Simulation summary

formula & space group & system & functional & wavenumber of the lowest-lying optical phonon at the Brillouin zone centre (negative if imaginary) [cm⁻¹] \\
\hline
MnP-type GeNi & - & (010) biaxial strain, ε = -0.8% & MACE-MPA-0 (machine-learned potential) & 93.10 \\
Zn4N2BrI & R-3m & - & GGA-PBEsol & 26.77 \\
In2SeS & P3m1 & - & HSE06+D3 & 13.22 \\
Cl$_2$FY & P6$_3$/mmc & - & PET-MAD-S 1.6+D3(BJ) (machine-learned potential) & 23.38 \\